Simulation summary

Calculations on Al<sub>5</sub>ZnRh<sub>6</sub> (space group Cmmm) with r²SCAN yield a mean atoms-in-molecules (AIM) charge on Rh of -1.81 e, a mean atoms-in-molecules (AIM) charge on Zn of 0.46 e and a mean atoms-in-molecules (AIM) charge on Al of 2.08 e.
Calculations on CaY5Sb6 (space group C2/m) with r2SCAN+rVV10 yield an atomic volume of 29.9 Å^3/atom.
With Slack's formula on r2SCAN's elastic constants, we obtain for NbCuCs<sub>2</sub>Te<sub>4</sub> (space group Pca2<sub>1</sub>) a κ<sub>L</sub> (Slack, 300 K) of 0.2 W m⁻¹ K⁻¹.
Calculations on Ga<sub>3</sub>Ni<sub>8</sub>Mn<sub>4</sub>Ge (space group R-3m) with r²SCAN yield a zz component of the Ge electric-field-gradient tensor in its principal axis system of 0.18 ×10²¹ V/m², an electric field gradient asymmetry η at the germanium nucleus of 0.00, a magnitude of the Ge quadrupole coupling constant of 0.842 MHz and a highest-frequency Ge NQR line of 0.140 MHz.
Calculations on Ta<sub>2</sub>Sr<sub>3</sub>O<sub>8</sub> (space group C2/c) with r²SCAN yield a root mean square displacement (RMSD) of Sr along the crystallographic a axis at 298 K of 0.084 angstrom, a √⟨u_b²⟩ of Sr at 298 K of 0.076 angstrom, an rms displacement of Sr along c at 298 K of 0.082 angstrom, a root mean square displacement (RMSD) of Ta along the crystallographic a axis at 298 K of 0.067 angstrom, a √⟨u_b²⟩ of Ta at 298 K of 0.065 angstrom and an rms displacement of Ta along c at 298 K of 0.065 angstrom.
With r²SCAN, we obtain for Ir<sub>5</sub>FeMg<sub>2</sub>Si<sub>2</sub> (space group P4/mbm) a density of states at the Fermi level of 0.25 per eV per atom.
With r²SCAN, we obtain for a (111)-oriented surface of AgCu<sub>7</sub> (space group Fm-3m) (Cu<sub>3</sub>Ag termination above 4 Cu) a workfunction of 4.70 eV.
With r²SCAN, we obtain for AlTlP<sub>2</sub>S<sub>7</sub> (space group C2) an electron effective mass of 0.83 m0.
Calculations on Ra<sub>2</sub>CuP<sub>2</sub>O<sub>8</sub> (space group C2/m) with r²SCAN yield an atomic volume of 17.0 Å^3/atom.
With r²SCAN, we obtain for FeIr5 (space group Cm) an elastic stiffness C44 of 158 GPa, an elastic stiffness C55 of 146 GPa, an elastic stiffness C66 of 127 GPa, an elastic stiffness C15 of -36.1 GPa, an elastic stiffness C25 of -4.2 GPa and an elastic stiffness C35 of 32.8 GPa.
With r²SCAN, we obtain for Al<sub>2</sub>PdY (space group Cmcm) a real part ε<sub>1</sub> of the complex permittivity for 633 nm light of -4.3 and an imaginary permittivity ε″ at 633 nm of 20.
Calculations on Ag<sub>5</sub>Ca<sub>2</sub> (space group Ibam) with linear response in r2SCAN yield a dimensionless e-ph coupling constant of 0.26.
With r²SCAN, we obtain for InCo<sub>2</sub>FeN (space group P4/mmm) a first-neighbor distance r(Fe–N) of 1.91 angstrom, a first-neighbor distance r(Co–N) of 1.94 angstrom and a first-neighbor distance r(Co–In) of 2.72 angstrom.
Calculations on LiVF6 (space group C2/m) with r²SCAN yield an atomic volume of 12.7 Å^3/atom.
With r²SCAN, we obtain for Au<sub>9</sub>AgMn<sub>2</sub> (space group P4/mmm) a maximum spin moment within an atomic sphere of 4.38 Bohr magnetons.
With r2SCAN + SOC, we obtain for free carriers (electrons) in GaAuSe<sub>2</sub> (space group P4<sub>2</sub>/m) a maximum power factor divided by relaxation time at 300 K with a Seebeck coefficient magnitude of at least 100 μV/K of 3.7 ×10¹⁰ W/(m K² s) and a maximum power factor divided by relaxation time at 600 K with a Seebeck coefficient magnitude of at least 100 μV/K of 15 ×10¹⁰ W/(m K² s).
Calculations on In<sub>5</sub>N<sub>2</sub>As<sub>2</sub>Sb (space group Cm) with r²SCAN yield a shortest interatomic distance of 2.176 angstrom.
With r²SCAN, we obtain for YIrP (space group P213) an ε<sub>2</sub>^inter(0.5 eV) of 42, an ε<sub>2</sub>^inter(0.75 eV) of 32, an ε<sub>2</sub>^inter(1 eV) of 23, an ε<sub>2</sub>^inter(1.25 eV) of 21, an ε<sub>2</sub>^inter(1.5 eV) of 16 and an ε<sub>2</sub>^inter(2 eV) of 21.
With r2SCAN with HSE06 band edges, we obtain for a Mo substitutional on Nb in Pd<sub>3</sub>Nb<sub>2</sub>Se<sub>8</sub> (space group Pbam) (growth conditions giving the lowest defect formation energy) (remark: further charges may be stable) an E<sub>form</sub> (E<sub>F</sub> at midgap) of 0.30 eV.
Calculations on Zn<sub>6</sub>CuNi (space group I4/mmm) with r²SCAN yield a reflectance dip wavelength of 670 nm and a reflectance at the dip of 55 %.
With r2SCAN+rVV10, we obtain for Sn<sub>2</sub>Ba<sub>3</sub>N<sub>2</sub> (space group P2<sub>1</sub>/m) an intraband plasma frequency of 2.03 eV, a v<sub>F</sub>,rms of 4.98 ×10⁵ m/s, a ρλ of 59.9 ×10⁻¹⁶ Ω m², an ω<sub>p</sub>,min of 0.51 eV, a highest plasma frequency ω<sub>p</sub> in any direction of 3.41 eV and a resistivity × MFP along the best axis of 21.2 ×10⁻¹⁶ Ω m².
With r2SCAN+rVV10, we obtain for Y8AsP3Te3 (space group R-3m) a N_4d(E<sub>F</sub>) of Y in states/(eV·Y atom) of 0.71, a N_4s(E<sub>F</sub>) of As in states/(eV·As atom) of 0.003, a N_4p(E<sub>F</sub>) of As in states/(eV·As atom) of 0.041, a N_3p(E<sub>F</sub>) of P in states/(eV·P atom) of 0.066, a N_5s(E<sub>F</sub>) of Te in states/(eV·Te atom) of 0.003 and a N_5p(E<sub>F</sub>) of Te in states/(eV·Te atom) of 0.090.
Calculations on C<sub>24</sub>H<sub>30</sub>B<sub>2</sub>N<sub>2</sub>O<sub>2</sub> (space group P-1) with r2SCAN+rVV10 yield an elastic stiffness C24 of 0.1 GPa, an elastic stiffness C25 of 2.9 GPa, an elastic stiffness C26 of -3.5 GPa, an elastic stiffness C34 of -1.1 GPa, an elastic stiffness C35 of -2.1 GPa and an elastic stiffness C36 of 0.1 GPa.
Calculations on Au<sub>2</sub>YSi (space group Cmcm) with r²SCAN yield a bare Drude plasma energy of 3.92 eV, a minimum unscreened plasma energy over polarizations of 3.12 eV, a lowest plasmon energy of 13.14 eV, a solar-weighted absorptance of an optically thick sample of 48 %, a visible light transmission (VLT) through a 10 nm film of 21 % and a width of the hyperbolic region of 0.00 eV.
Calculations on Sn<sub>2</sub>AuPdLa (space group P2<sub>1</sub>/m) with r²SCAN yield a mean atoms-in-molecules (AIM) charge on La of 1.62 e, a mean atoms-in-molecules (AIM) charge on Pd of -0.84 e, a mean atoms-in-molecules (AIM) charge on Au of -1.20 e and a mean atoms-in-molecules (AIM) charge on Sn of 0.21 e.
With r2SCAN+U+rVV10 shifted to the HSE06 gap, we obtain for ordered Hf<sub>0.5</sub>Ti<sub>0.5</sub>Cl<sub>3</sub> (space group P-31c) a RI at 589 nm (polarization ⊥ c) of 2.29 and an index of refraction along c at a wavelength of 589 nm of 1.93.
With HSE, we obtain for ordered inverse spinel In<sub>2</sub>MgO<sub>4</sub> (space group P4<sub>1</sub>22) an ion-clamped dielectric constant of 3.77, a refr. index of 1.94, an optical anisotropy Δn of 0.003, an electronic zero-frequency reflectivity R(0) of 0.103 and an electronic contribution to the polarizability of 10.0 Å³ per formula unit.
With HSE06 + SOC, we obtain for valence-band holes in ordered Mg<sub>0.75</sub>Cd<sub>0.25</sub>Te (space group P-4m2) a thermopower S with 1e+18 carriers/cm³ at 600 K of 613 μV K⁻¹, a thermopower S with 1e+19 carriers/cm³ at 600 K of 415 μV K⁻¹, a thermopower S with 1e+20 carriers/cm³ at 600 K of 224 μV K⁻¹ and a thermopower S with 1e+21 carriers/cm³ at 600 K of 80 μV K⁻¹.
With GW (G0W0 from r2SCAN), we obtain for Zn<sub>2</sub>HgMg<sub>3</sub>S<sub>6</sub> (space group P1) (Cm-ordered, unlike-pair fraction 33%) a calculated energy gap of 3.15 eV.
Calculations on C16H18O8Zn (space group C2) with HSE yield a calculated min. direct gap of 4.95 eV and a calculated energy gap including spin-orbit interaction of 4.87 eV.
With r²SCAN, we obtain for Sr2Ag3Ge (space group Pmm2) a mean atoms-in-molecules (AIM) charge on Sr of 1.40 e, a mean atoms-in-molecules (AIM) charge on Ag of -0.66 e and a mean atoms-in-molecules (AIM) charge on Ge of -0.83 e.
Calculations on Zn<sub>4</sub>Ag<sub>8</sub>La (space group C2/m) with GGA-PBEsol yield a DOS within ~0.4 eV of E<sub>F</sub> of 0.417 states/eV per atom.